Computed values

When Cu₄SiP₈ (#88) is calculated with DFT-r2SCAN, the specific heat c at T = 300 K is 0.532 J/(g K).

When InAlSb2 (I-42d) is calculated with r²SCAN+rVV10, the specific heat c at T = 300 K is 0.244 J/(g K).

We ran DFT-r2SCAN on In₇GaO₁₂ (#15) and found that its specific heat c at T = 300 K is 0.376 J/(g K).

We ran DFT-r2SCAN on chalcopyrite ZnGeAs₂ and found that its specific heat c at T = 300 K is 0.325 J/(g K).